Calculated properties

- rhombohedral KYTe$_{2}$ (R-3m): PET-MAD-S 1.6 (machine-learned potential) enthalpy of formation -1.71 eV atom⁻¹